First-principles data

At the r2SCAN level, strontium sulfate (#181) (at 300 K) shows a cubic-to-harmonic force ratio in percent at classical thermal displacements of 13.
At the r2SCAN level, RhMnTiGe (#216) (at 300 K) shows a cubic-to-harmonic force ratio in percent at classical thermal displacements of 11, a four-phonon percentage of the total scattering rate of heat-carrying phonons of 7 and a coherence contribution to lattice thermal conductivity in percent of 0.00.
At the r2SCAN+U level, V4SrO9 (#85) (at 300 K) shows a cubic-to-harmonic force ratio in percent at classical thermal displacements of 16, a four-phonon percentage of the total scattering rate of heat-carrying phonons of 6 and a coherence contribution to lattice thermal conductivity in percent of 6.
At the r2SCAN level, AlCa2SbO6 (#14) (at 600 K) shows a cubic-to-harmonic force ratio in percent at classical thermal displacements of 19, a four-phonon percentage of the total scattering rate of heat-carrying phonons of 12 and a coherence contribution to lattice thermal conductivity in percent of 21.
At the r2SCAN level, NbO2 (P21/c) (at 300 K) shows a cubic-to-harmonic force ratio in percent at classical thermal displacements of 16, a four-phonon percentage of the total scattering rate of heat-carrying phonons of 3 and a coherence contribution to lattice thermal conductivity in percent of 5.
According to r2SCAN, TiSrTeO6 (#163) (at 600 K) has a cubic-to-harmonic force ratio in percent at classical thermal displacements of 19, a four-phonon percentage of the total scattering rate of heat-carrying phonons of 9 and a coherence contribution to lattice thermal conductivity in percent of 15.
According to r2SCAN+U, MnBa2TeO6 (#225) (at 600 K) has a cubic-to-harmonic force ratio in percent at classical thermal displacements of 25, a four-phonon percentage of the total scattering rate of heat-carrying phonons of 20 and a coherence contribution to lattice thermal conductivity in percent of 10.
According to r2SCAN, ceria (CeO2) (at 600 K) has a cubic-to-harmonic force ratio in percent at classical thermal displacements of 18, a four-phonon percentage of the total scattering rate of heat-carrying phonons of 9 and a coherence contribution to lattice thermal conductivity in percent of 8.